[r²SCAN] Pd₃PtCu₂ [Cmmm]: ΔHf = -0.08 eV atom⁻¹